Formula	Symmetry	Method	Remark	Result
VRu3Si2	P4/mmm	DFT (PBEsol)	-	cell volume V 75.33 Å³; number of formula units Z 1
Cd2Hg2S3Se	R3m	DFT (PBE)	-	cell volume V (hexagonal axes, 24 atoms) 656.5 Å³; volume per atom 27.35 Å³
Pd3Zn	Cmmm	TM	-	cell volume V 114.3 Å³; number of atoms in the cell 8; volume per atom 14.29 Å³
FrYSe2	R-3m	PET-MAD-S 1.6 (machine-learned potential)	-	cell volume V (hexagonal axes) 407.1 Å³; number of formula units Z 3
Co4CuAgAl4	Pm	EAM (force field)	doubtful: it relaxed to a cell whose proportions differ from the given one's by over 8%	cell volume V (Z = 1) 139.9 Å³
Sb5Te4	C2/m	DFT (r2SCAN)	-	cell volume V (Z = 2) 595.3 Å³; volume per atom 33.07 Å³
half-Heusler ScAuSn	-	PET-MAD-S 1.6 (machine-learned potential)	-	cell volume V 269.9 Å³; number of atoms in the cell 12
TiZr5N6	P-6m2	PET-OMAD-S (machine-learned potential)	-	cell volume V (12 atoms) 136.0 Å³